DFT-HSE06 run on rhombohedral TiNbC (space group #160), Si incorporated on the C sublattice (Si_C) (site 2 of 2), 1 of 8 replaced (remark: doubtful: it includes the strain energy of another functional's geometry) finished: substitutional energy = 3.1 eV
PET-OMat-S (machine-learned potential) run on tetragonal NbRh (space group #123), Mo incorporated on the Rh sublattice (Mo_Rh), 1 of 16 replaced finished: substitutional energy = 1.6 eV
AM05 run on magnetite (Fe3O4) (space group #227), Zr incorporated on the Fe sublattice (Zr_Fe) (4-fold site), 1 of 12 replaced (remark: doubtful: it includes the strain energy of another functional's geometry) finished: substitutional energy = -6.2 eV
PET-OMAD-S (machine-learned potential) run on monoclinic In3Ga3P2Sb4 (space group #8), Cd incorporated on the In sublattice (Cd_In) (site 1 of 3), 1 of 9 replaced finished: substitutional energy = 0.4 eV
DFT-PBEsol run on xifengite (Fe5Si3), Be incorporated on the Si sublattice (Be_Si), 1 of 12 replaced finished: substitutional energy = 1.0 eV
DFT-PBEsol run on tetragonal Zr4FeNi (space group #97), Li incorporated on the Ni sublattice (Li_Ni), 1 of 4 replaced finished: substitutional energy = 2.1 eV
DFT-r2SCAN run on triclinic BaWN3 (space group #1), S incorporated on the N sublattice (S_N) (site 5 of 6), 1 of 18 replaced finished: substitutional energy = 0.3 eV
DFT-PBEsol run on Ba2IrZnO6 (space group Fm-3m), F substituting for O, 1 in 18 (remark: not the ground state) finished: substitutional energy = -1.5 eV